Simulation summary

Within hybrid DFT (HSE06), a lithium interstitial (Li_i) in tetragonal WO3 [P-42_1m] (remark: The perfect crystal gains by a distortion that a defect or a carrier set off in another calculation, so it is probably unstable at 0 K, and these numbers are for the undistorted form) is found to have a (1+/0) defect level above the top of the valence band of 2.47 eV and a (1+/0) defect level below the bottom of the conduction band of 0.01 eV.
rhombohedral V2MoRh9 [R3m] was studied in DFT (r2SCAN), where its color coordinate L* equals 89, its CIELAB a* equals -1, its CIELAB b* equals -1 and its CIE 1976 a,b chroma equals 1.
Within DFT (r2SCAN), a single copper impurity atom in monoclinic Hf6N5 [C2/m] is found to have an enthalpy of solution of Cu of 1.96 eV, a Cu dissolution enthalpy under solute-saturated conditions of 2.18 eV, a change in supercell volume due to one Cu atom of 11.9 Å3 and a heat of solution at saturation minus that from the element of 0.21 eV.
Within DFT (r2SCAN), Na2Ca3Si6O16 [P-1] is found to have a bulk modulus K of 73 GPa.
Ba2Nb5O9 (001)/RbTmS2 (0001) was studied in r2SCAN+rVV10, where its smallest cross-interface atomic separation equals 2.84 Å and its potential step due to the interface dipole equals 1.03 eV.
Within r2SCAN+rVV10, Na2UZr2Se6 [C2/m] is found to have a first-neighbor distance r(Zr–Se) of 2.73 Å, a first-neighbor distance r(U–Se) of 2.87 Å and a first-neighbor distance r(Na–Se) of 2.91 Å.
tetragonal AgGaGeS4 [I-4] was studied in DFT (r2SCAN) (remark: signs depend on the cell's orientation), where its ionic contribution to the electro-optic coefficient r41 equals 1.82 pm/V, its ionic contribution to the electro-optic coefficient r63 equals 0.78 pm/V, its ionic contribution to the electro-optic coefficient r51 equals 0.20 pm/V and its ionic contribution to the electro-optic coefficient r13 equals 0.41 pm/V.
cubic CsKS [F-43m] was studied in HSE06+BSE, where its lowest direct exciton binding energy equals 0.662 eV, its energy of the lowest optically active exciton equals 2.739 eV and its index of refraction at 589 nm (excitons included) equals 2.212.
Within r2SCAN+rVV10, C2H10As2N2O4 [C2/c] is found to have a first-neighbor distance r(H–N) of 1.04 Å, a first-neighbor distance r(C–H) of 1.09 Å, a first-neighbor distance r(H–O) of 1.64 Å and a first-neighbor distance r(As–O) of 1.72 Å.
Within r2SCAN shifted to the HSE06 gap, orthorhombic YTaIr2Sb2 [Pmn2_1] is found to have a theoretical excess of the optical onset over the energy gap of 0.48 eV, a threshold energy for direct absorption of 10 per micrometer of 2.16 eV, a direct absorption coefficient at 589 nm of 7.3 per μm and an ideal solar conversion efficiency of a 0.5 micron thick PV cell without phonon-assisted absorption of 18.4 %.
Within DFT (r2SCAN), monoclinic GdRuO4 [C2/c] is found to have an O 2p orbital occupancy per atom of 4.8 and a mean energy of the filled oxygen 2p states measured from the valence band edge of -3.30 eV.
Within DFT (PBEsol), nickel at the platinum position (Ni_Pt) (14-fold site) in tetragonal CaSc2Pt3 [P4/mmm] (site fraction 1/12) is found to have a substitution energy E_sub of 1.45 eV.
orthorhombic Hf2TaRh5 [Pbam] was studied in DFT (r2SCAN), where its first-neighbor distance r(Ta–Rh) equals 2.60 Å and its first-neighbor distance r(Hf–Rh) equals 2.70 Å.
monoclinic Nb2MoSe2S4 [Cm] was studied in r2SCAN+rVV10, where its density of states at the Fermi energy equals 0.21 per eV per atom.
Within DFT (r2SCAN), cubic CaMg5 [F-43m] is found to have a volume-specific absorption cross-section σ_abs/V of a small sphere in H₂O (400–700 nm) of 10 μm²/μm³ and a volume-specific absorption cross-section σ_abs/V of a small sphere in H₂O (700–1350 nm) of 1.8 μm²/μm³.
Within GAM, monoclinic Sc6Fe3Zn3B2C [C2/m] (remark: doubtful: it includes the strain energy of another functional's geometry) is found to have a formation energy of 0.13 eV per atom.
trigonal ordered ZnS0.5Te0.5 [P3m1] (+3% uniaxial deformation along [11-20], cell otherwise fixed) was studied in GW (G₀W₀@HSE06), where its theoretical direct band gap equals 1.655 eV.
Within derived from a search for surface states (r2SCAN+rVV10), tetragonal CuAlSi2P4 [I-4] (remark: may differ on a face or cut of like energy) is found to have a surface band gap as a percentage of the bulk gap at the semi-local level of 23 %.
cubic Co2AlSi [Fm-3m] (ferromagnetic (001) sheets with alternating magnetization) was studied in DFT (r2SCAN), where its magnetization M equals 0.00 μB/atom.
Within DD-RSH-CAM, tetragonal GaAl2PAs2 [I-4m2] (+2.4% equibiaxial strain in (001)) is found to have a theoretical direct band gap of 1.871 eV.
Within r2SCAN+rVV10, Pd (111) in contact with Y2Si2O7 (111) (thortveitite type) (remark: this method failed a lab check: a work of adhesion's change between two substrates) is found to have a work of separation W_sep of 1.06 J m⁻², a work of adhesion (capped at twice the metal surface energy) of 1.06 J m⁻² and an equilibrium contact angle of 116 °.
Within r2SCAN with spin–orbit coupling, triclinic C7H10FN3O3S [P-1] is found to have a r²SCAN energy gap with spin-orbit interaction of 4.06 eV.
monoclinic PdAg6Au2 [C2/m] was studied in DFT (r2SCAN), where its density of states at the Fermi energy equals 0.26 per eV per atom.
rhombohedral KCeON [R3m] was studied in DFT (r2SCAN), where its abs(C_Q) for N equals 0.773 MHz and its highest zero-field quadrupole resonance frequency of the N nuclei equals 0.580 MHz.